First-principles data

Formula & Space group & Method & Result \\
\hline
CsDyRu4Ge2As2 & P4/mmm & r²SCAN & unit cell volume 212.6 Å³; number of formula units Z 1; volume per atom 21.26 Å³ \\
InLiO & P4/mmm & SevenNet-l3i5 (machine-learned potential) & unit cell volume 40.37 Å³; number of atoms in the cell 3; volume per atom 13.46 Å³ \\